Calculated properties

We ran r2SCAN+rVV10 on NaTlLaCl5 (space group C2/c) and found that its mean net atomic charge of Na from Bader analysis is 0.88 e, its mean net atomic charge of Tl from Bader analysis is 0.78 e, its mean net atomic charge of La from Bader analysis is 2.13 e and its mean net atomic charge of Cl from Bader analysis is -0.76 e. We ran r2SCAN+SOC on CrVS3 (space group P21/m) and found that its V orbital magnetic moment (spin quantization axis along b) is -0.019 μB. We ran r²SCAN on ZrPt5Al (space group P4/mmm) and found that its DOS at the Fermi level (SOC included) is 0.31 per eV per atom and its cohesive energy with SOC is 5.96 eV/atom. We ran r2SCAN with HSE06 band edges on F on Se's site in stannite Cu2ZnGeSe4 (space group I-42m) (in the growth that favours it most) and found that its charge-state +1 formation energy (EF at the VB maximum) is 1.15 eV, its charge-state 0 formation energy (EF at the VB maximum) is 1.84 eV and its charge-state -1 formation energy (EF at the VB maximum) is 2.10 eV.